Computed values

Calculations on mobile electrons in magnesium hexafluorotitanate (MgTiF6) in R-3, No. 148 with HSE06 with spin–orbit coupling (remark: The electrons are so heavy that they may hop rather than move in bands, which the calculation assumes) yield a thermoelectric power at 900 K and a carrier density of 1e+18 cm⁻³ of -938 μV K⁻¹, a thermoelectric power at 900 K and a carrier density of 1e+19 cm⁻³ of -740 μV K⁻¹, a thermoelectric power at 900 K and a carrier density of 1e+20 cm⁻³ of -542 μV K⁻¹ and a thermoelectric power at 900 K and a carrier density of 1e+21 cm⁻³ of -342 μV K⁻¹.
With HSE06 with spin–orbit coupling, we obtain for electrons in GaAs in P42/mnm a thermoelectric power at 900 K and a carrier density of 1e+18 cm⁻³ of -535 μV K⁻¹, a thermoelectric power at 900 K and a carrier density of 1e+19 cm⁻³ of -340 μV K⁻¹ and a thermoelectric power at 900 K and a carrier density of 1e+20 cm⁻³ of -173 μV K⁻¹.
With r²SCAN with spin–orbit coupling, we obtain for holes in Ag2B2SeS3 in C2 a thermoelectric power at 900 K and a carrier density of 1e+18 cm⁻³ of 785 μV K⁻¹, a thermoelectric power at 900 K and a carrier density of 1e+19 cm⁻³ of 586 μV K⁻¹, a thermoelectric power at 900 K and a carrier density of 1e+20 cm⁻³ of 391 μV K⁻¹ and a thermoelectric power at 900 K and a carrier density of 1e+21 cm⁻³ of 207 μV K⁻¹.
Calculations on electrons in Ag2SiP2 in I-42d with r²SCAN with spin–orbit coupling (remark: The undoped crystal's own electrons and holes change the coefficient by 10 μV/K or more up to 10¹⁸ per cm³ at 600 K and up to 10¹⁹ at 900 K, and the second set's often at heavier doping and lower temperature too. Those values hang on the gap, and on giving electrons and holes the same relaxation time. r2SCAN usually makes a gap too narrow. HSE06 gives these bands a gap of 0.62 eV) yield a thermoelectric power at 900 K and a carrier density of 1e+18 cm⁻³ of -138 μV K⁻¹, a thermoelectric power at 900 K and a carrier density of 1e+19 cm⁻³ of -247 μV K⁻¹ and a thermoelectric power at 900 K and a carrier density of 1e+20 cm⁻³ of -106 μV K⁻¹.
With HSE06 with spin–orbit coupling, we obtain for holes in the valence band of La2PtO4 in Cmce, No. 64 a thermoelectric power at 900 K and a carrier density of 1e+18 cm⁻³ of 828 μV K⁻¹, a thermoelectric power at 900 K and a carrier density of 1e+19 cm⁻³ of 630 μV K⁻¹, a thermoelectric power at 900 K and a carrier density of 1e+20 cm⁻³ of 432 μV K⁻¹ and a thermoelectric power at 900 K and a carrier density of 1e+21 cm⁻³ of 237 μV K⁻¹.
Calculations on holes in the valence band of Sr3P3N7 in P2/c, No. 13 with HSE06 with spin–orbit coupling yield a thermoelectric power at 900 K and a carrier density of 1e+18 cm⁻³ of 754 μV K⁻¹, a thermoelectric power at 900 K and a carrier density of 1e+19 cm⁻³ of 555 μV K⁻¹, a thermoelectric power at 900 K and a carrier density of 1e+20 cm⁻³ of 357 μV K⁻¹ and a thermoelectric power at 900 K and a carrier density of 1e+21 cm⁻³ of 160 μV K⁻¹.
Calculations on mobile electrons in Sr4SbAsO in I4mm, No. 107 with r²SCAN with spin–orbit coupling yield a thermoelectric power at 900 K and a carrier density of 1e+18 cm⁻³ of -508 μV K⁻¹, a thermoelectric power at 900 K and a carrier density of 1e+19 cm⁻³ of -313 μV K⁻¹ and a thermoelectric power at 900 K and a carrier density of 1e+20 cm⁻³ of -143 μV K⁻¹.
Calculations on holes in the valence band of SrAg2O2 in I41/amd, No. 141 with HSE06 with spin–orbit coupling yield a thermoelectric power at 900 K and a carrier density of 1e+18 cm⁻³ of 777 μV K⁻¹, a thermoelectric power at 900 K and a carrier density of 1e+19 cm⁻³ of 578 μV K⁻¹, a thermoelectric power at 900 K and a carrier density of 1e+20 cm⁻³ of 381 μV K⁻¹ and a thermoelectric power at 900 K and a carrier density of 1e+21 cm⁻³ of 194 μV K⁻¹.
With r²SCAN with spin–orbit coupling, we obtain for holes in the valence band of ordered AgCd0.5Zn1.5GaS4 in P1, No. 1 a thermoelectric power at 900 K and a carrier density of 1e+18 cm⁻³ of 749 μV K⁻¹, a thermoelectric power at 900 K and a carrier density of 1e+19 cm⁻³ of 551 μV K⁻¹, a thermoelectric power at 900 K and a carrier density of 1e+20 cm⁻³ of 354 μV K⁻¹ and a thermoelectric power at 900 K and a carrier density of 1e+21 cm⁻³ of 169 μV K⁻¹.
With HSE06 with spin–orbit coupling, we obtain for mobile electrons in tetragonal chalcocite (copper(I) sulfide) a thermoelectric power at 900 K and a carrier density of 1e+18 cm⁻³ of -533 μV K⁻¹, a thermoelectric power at 900 K and a carrier density of 1e+19 cm⁻³ of -340 μV K⁻¹, a thermoelectric power at 900 K and a carrier density of 1e+20 cm⁻³ of -184 μV K⁻¹ and a thermoelectric power at 900 K and a carrier density of 1e+21 cm⁻³ of -104 μV K⁻¹.
With HSE06 with spin–orbit coupling, we obtain for holes in the valence band of CuAuAl2Te4 in I-4, No. 82 a thermoelectric power at 900 K and a carrier density of 1e+18 cm⁻³ of 630 μV K⁻¹, a thermoelectric power at 900 K and a carrier density of 1e+19 cm⁻³ of 432 μV K⁻¹, a thermoelectric power at 900 K and a carrier density of 1e+20 cm⁻³ of 244 μV K⁻¹ and a thermoelectric power at 900 K and a carrier density of 1e+21 cm⁻³ of 103 μV K⁻¹.
With HSE06 with spin–orbit coupling, we obtain for holes in the valence band of indium triphosphide (InP3) in R-3m, No. 166 a thermoelectric power at 900 K and a carrier density of 1e+18 cm⁻³ of 20 μV K⁻¹, a thermoelectric power at 900 K and a carrier density of 1e+19 cm⁻³ of 20 μV K⁻¹, a thermoelectric power at 900 K and a carrier density of 1e+20 cm⁻³ of 27 μV K⁻¹ and a thermoelectric power at 900 K and a carrier density of 1e+21 cm⁻³ of 61 μV K⁻¹.